Calculated properties

Ce2Ni2Sn (Immm, no. 71) was studied in r2SCAN meta-GGA, where its Ce-5d N(EF) per eV per Ce atom equals 0.54, its Ce-4f N(EF) per eV per Ce atom equals 1.83, its Ni-3d N(EF) per eV per Ni atom equals 0.36, its Sn-5s N(EF) per eV per Sn atom equals 0.029 and its Sn-5p N(EF) per eV per Sn atom equals 0.25.

HfTiMoCu (F-43m, no. 216) was studied in r2SCAN meta-GGA, where its Hf-5d N(EF) per eV per Hf atom equals 0.70, its Ti-3d N(EF) per eV per Ti atom equals 0.99, its Mo-4d N(EF) per eV per Mo atom equals 0.48 and its Cu-3d N(EF) per eV per Cu atom equals 0.17.

Hf4Zn (I4/mmm) was studied in r2SCAN meta-GGA, where its Hf-5d N(EF) per eV per Hf atom equals 1.06 and its Zn-3d N(EF) per eV per Zn atom equals 0.017.

Within r2SCAN meta-GGA, CaPtZn2 (Pnma, no. 62) is found to have a Ca-3d N(EF) per eV per Ca atom of 0.44, a Pt-5d N(EF) per eV per Pt atom of 0.17 and a Zn-3d N(EF) per eV per Zn atom of 0.009.

MgZrIr2 (P4/mmm, no. 123) was studied in r2SCAN meta-GGA, where its Zr-4d N(EF) per eV per Zr atom equals 0.11 and its Ir-5d N(EF) per eV per Ir atom equals 0.15.

La8RuAu2 (C2/m, no. 12) was studied in r2SCAN meta-GGA, where its La-5d N(EF) per eV per La atom equals 0.96, its La-4f N(EF) per eV per La atom equals 0.10, its Ru-4d N(EF) per eV per Ru atom equals 0.37 and its Au-5d N(EF) per eV per Au atom equals 0.066.

Within r2SCAN meta-GGA, YZrIr4 (F-43m, no. 216) is found to have an Y-4d N(EF) per eV per Y atom of 0.44, a Zr-4d N(EF) per eV per Zr atom of 0.66 and an Ir-5d N(EF) per eV per Ir atom of 0.54.

AgAuNb2S4 (P-3m1, no. 164) was studied in r2SCAN meta-GGA, where its Ag-4d N(EF) per eV per Ag atom equals 0.004, its Au-5d N(EF) per eV per Au atom equals 0.006, its Nb-4d N(EF) per eV per Nb atom equals 0.19 and its S-3p N(EF) per eV per S atom equals 0.017.

Within r2SCAN meta-GGA, YFeSn3 (Cmmm, no. 65) is found to have an Y-4d N(EF) per eV per Y atom of 0.65, a Fe-3d N(EF) per eV per Fe atom of 0.92, a Sn-5s N(EF) per eV per Sn atom of 0.038 and a Sn-5p N(EF) per eV per Sn atom of 0.15.

La5RhIr2 (Cmcm, no. 63) was studied in r2SCAN meta-GGA, where its La-5d N(EF) per eV per La atom equals 0.67, its La-4f N(EF) per eV per La atom equals 0.051, its Rh-4d N(EF) per eV per Rh atom equals 0.12 and its Ir-5d N(EF) per eV per Ir atom equals 0.093.

Within r2SCAN meta-GGA, Cu2AlSe2S (Cc, no. 9) is found to have a Cu-3d N(EF) per eV per Cu atom of 0.71, an Al-3p N(EF) per eV per Al atom of 0.050, a Se-4p N(EF) per eV per Se atom of 0.61 and a S-3p N(EF) per eV per S atom of 0.57.

WNi3Pt12 (P4/mmm, no. 123) was studied in r2SCAN meta-GGA, where its W-5d N(EF) per eV per W atom equals 0.90, its Ni-3d N(EF) per eV per Ni atom equals 1.29 and its Pt-5d N(EF) per eV per Pt atom equals 0.87.